First-principles data

Q: What does HSE06 with spin–orbit coupling give for electrons in tetragonal CuN3 (copper(I) azide) (I4_1/amd)?
A: The Seebeck coefficient at 600 K and a carrier concentration of 1e+18 cm⁻³ is -551 μV/K, the Seebeck coefficient at 600 K and a carrier concentration of 1e+19 cm⁻³ is -359 μV/K, the Seebeck coefficient at 600 K and a carrier concentration of 1e+20 cm⁻³ is -203 μV/K and the Seebeck coefficient at 600 K and a carrier concentration of 1e+21 cm⁻³ is -111 μV/K.

Task: estimate the HSE06 with spin–orbit coupling result for electrons in rhombohedral Ba3(PO4)2 (barium phosphate) (R-3m).
Answer: Seebeck coefficient at 600 K and a carrier concentration of 1e+18 cm⁻³ -698 μV/K, Seebeck coefficient at 600 K and a carrier concentration of 1e+19 cm⁻³ -500 μV/K, Seebeck coefficient at 600 K and a carrier concentration of 1e+20 cm⁻³ -303 μV/K and Seebeck coefficient at 600 K and a carrier concentration of 1e+21 cm⁻³ -123 μV/K

Task: estimate the HSE06 with spin–orbit coupling result for electrons in Ge(TeO3)2 (P21/c).
Answer: Seebeck coefficient at 600 K and a carrier concentration of 1e+18 cm⁻³ -748 μV/K, Seebeck coefficient at 600 K and a carrier concentration of 1e+19 cm⁻³ -550 μV/K, Seebeck coefficient at 600 K and a carrier concentration of 1e+20 cm⁻³ -352 μV/K and Seebeck coefficient at 600 K and a carrier concentration of 1e+21 cm⁻³ -154 μV/K

Q: What does r2SCAN with spin–orbit coupling give for holes in 1T-ZrSe2 (P-3m1) (remark: The undoped crystal's own electrons and holes change the coefficient by 10 μV/K or more up to 10¹⁹ per cm³ at 600 K and up to 10¹⁹ at 900 K, and the second set's often at heavier doping and lower temperature too. Those values hang on the gap, and on giving electrons and holes the same relaxation time. r2SCAN usually makes a gap too narrow. HSE06 gives these bands a gap of 0.80 eV)?
A: The Seebeck coefficient at 600 K and a carrier concentration of 1e+18 cm⁻³ is 238 μV/K, the Seebeck coefficient at 600 K and a carrier concentration of 1e+19 cm⁻³ is 381 μV/K, the Seebeck coefficient at 600 K and a carrier concentration of 1e+20 cm⁻³ is 205 μV/K and the Seebeck coefficient at 600 K and a carrier concentration of 1e+21 cm⁻³ is 66 μV/K.

Q: What does HSE06 with spin–orbit coupling give for holes in trigonal Sr2CaSe3 (P-3m1)?
A: The Seebeck coefficient at 600 K and a carrier concentration of 1e+18 cm⁻³ is 580 μV/K, the Seebeck coefficient at 600 K and a carrier concentration of 1e+19 cm⁻³ is 383 μV/K and the Seebeck coefficient at 600 K and a carrier concentration of 1e+20 cm⁻³ is 194 μV/K.

Task: estimate the HSE06 with spin–orbit coupling result for electrons in Ca2BiScO6 (P21/c).
Answer: Seebeck coefficient at 600 K and a carrier concentration of 1e+18 cm⁻³ -593 μV/K, Seebeck coefficient at 600 K and a carrier concentration of 1e+19 cm⁻³ -397 μV/K, Seebeck coefficient at 600 K and a carrier concentration of 1e+20 cm⁻³ -221 μV/K and Seebeck coefficient at 600 K and a carrier concentration of 1e+21 cm⁻³ -99 μV/K

Task: estimate the r2SCAN+U with spin–orbit coupling result for holes in CoInTeO6 (P312).
Answer: Seebeck coefficient at 600 K and a carrier concentration of 1e+18 cm⁻³ 815 μV/K, Seebeck coefficient at 600 K and a carrier concentration of 1e+19 cm⁻³ 617 μV/K, Seebeck coefficient at 600 K and a carrier concentration of 1e+20 cm⁻³ 419 μV/K and Seebeck coefficient at 600 K and a carrier concentration of 1e+21 cm⁻³ 227 μV/K

Q: What does r2SCAN with spin–orbit coupling give for electrons in rhombohedral NaSmS2 (R-3m)?
A: The Seebeck coefficient at 600 K and a carrier concentration of 1e+18 cm⁻³ is -623 μV/K, the Seebeck coefficient at 600 K and a carrier concentration of 1e+19 cm⁻³ is -425 μV/K, the Seebeck coefficient at 600 K and a carrier concentration of 1e+20 cm⁻³ is -233 μV/K and the Seebeck coefficient at 600 K and a carrier concentration of 1e+21 cm⁻³ is -83 μV/K.

Task: estimate the HSE06 with spin–orbit coupling result for holes in wurtzite boron arsenide (P6_3mc).
Answer: Seebeck coefficient at 600 K and a carrier concentration of 1e+18 cm⁻³ 477 μV/K, Seebeck coefficient at 600 K and a carrier concentration of 1e+19 cm⁻³ 287 μV/K and Seebeck coefficient at 600 K and a carrier concentration of 1e+20 cm⁻³ 135 μV/K

Q: What does HSE06 with spin–orbit coupling give for holes in CsGaS2-mC16 (C2/c)?
A: The Seebeck coefficient at 600 K and a carrier concentration of 1e+18 cm⁻³ is 774 μV/K, the Seebeck coefficient at 600 K and a carrier concentration of 1e+19 cm⁻³ is 576 μV/K, the Seebeck coefficient at 600 K and a carrier concentration of 1e+20 cm⁻³ is 379 μV/K and the Seebeck coefficient at 600 K and a carrier concentration of 1e+21 cm⁻³ is 191 μV/K.

Task: estimate the r2SCAN with spin–orbit coupling result for holes in rocksalt strontium selenide.
Answer: Seebeck coefficient at 600 K and a carrier concentration of 1e+18 cm⁻³ 600 μV/K, Seebeck coefficient at 600 K and a carrier concentration of 1e+19 cm⁻³ 403 μV/K, Seebeck coefficient at 600 K and a carrier concentration of 1e+20 cm⁻³ 214 μV/K and Seebeck coefficient at 600 K and a carrier concentration of 1e+21 cm⁻³ 82 μV/K

Task: estimate the HSE06 with spin–orbit coupling result for holes in Hf2ON2 (I4/mmm).
Answer: Seebeck coefficient at 600 K and a carrier concentration of 1e+18 cm⁻³ 738 μV/K, Seebeck coefficient at 600 K and a carrier concentration of 1e+19 cm⁻³ 539 μV/K, Seebeck coefficient at 600 K and a carrier concentration of 1e+20 cm⁻³ 341 μV/K and Seebeck coefficient at 600 K and a carrier concentration of 1e+21 cm⁻³ 146 μV/K